Calculated properties

- Rb2SnTe5 in I4/mcm: HSE06 calculated direct band gap 1.11 eV, calculated band gap including spin-orbit coupling 1.05 eV